Simulation summary

Calculations on LiCuBe4 (space group F-43m) with r²SCAN yield a volume of the unit cell (Z = 4) of 219.1 Å³.
With r²SCAN+rVV10, we obtain for CsErGeSe₃ (space group P2₁/m, monoclinic) a volume of the unit cell (Z = 2) of 379.7 Å³.
With r²SCAN, we obtain for calcium disilicide (CaSi₂) (space group P4₃32, cubic) a cell volume of 256.8 Å³, a number of formula units Z of 4 and a volume per atom of 21.40 Å³.
Calculations on L12 MnNi₃ (space group Pm3̄m, cubic) with DFT-LDA yield a unit-cell volume of 41.29 Å³ and a number of atoms in the cell of 4.
Calculations on SO2 (space group P21) with r²SCAN+D3(BJ) yield a unit cell volume (6 atoms) of 104.0 Å³ and a volume per atom of 17.33 Å³.
Calculations on AcAgO₃ (space group Pm3̄m, cubic) with r²SCAN yield a volume of the conventional unit cell of 69.50 Å³ and a number of formula units Z of 1.
With r²SCAN+rVV10, we obtain for TlMn2CrO6 (space group Cm) a cell volume of 277.4 Å³ and a number of atoms in the cell of 20.
Calculations on antifluorite disodium selenide with DFT-LDA yield a unit-cell volume of 293.7 Å³, a number of formula units Z of 4 and a volume per atom of 24.47 Å³.
Calculations on Sc6MnGeN (space group F-43m) with GGA-PBEsol yield a cell volume V of 657.3 Å³ and a number of formula units Z of 4.
Calculations on Bi₂SeTe (space group P3m1, trigonal) with r²SCAN+rVV10 yield a volume of the conventional unit cell of 388.8 Å³ and a number of formula units Z of 3.
Calculations on AlGaTe5 (space group P1) with rVV10 (remark: doubtful: it relaxed to a cell whose proportions differ from the given one's by over 8%) yield a volume of the conventional unit cell (7 atoms) of 231.7 Å³.
Calculations on SrHgO2 (space group R-3m) with r²SCAN+rVV10 yield a cell volume (hexagonal axes) of 238.3 Å³ and a number of formula units Z of 3.
With r²SCAN+U, we obtain for F₆FeMgNa (space group R3, rhombohedral) a unit cell volume (hexagonal axes, 27 atoms) of 337.8 Å³ and a volume per atom of 12.51 Å³.
Calculations on Hg₆PbTe₇ (space group R3m, rhombohedral) with GGA-PBEsol yield a unit cell volume (hexagonal axes, Z = 3) of 1517 Å³ and a volume per atom of 36.12 Å³.
With r²SCAN+U, we obtain for AsBa₂NiO₆ (space group R3̄m, rhombohedral) a unit-cell volume (hexagonal axes, 60 atoms) of 781.2 Å³.
With r²SCAN, we obtain for Al₂BaO₆Zr (space group C2/c, monoclinic) a unit cell volume (40 atoms) of 541.6 Å³.